DFT results

| crystal | symmetry | functional | net moment [μB/formula unit] |
|---|---|---|---|
| Cs2AuSn2 | I-4 | DFT-r2SCAN | 0.00 |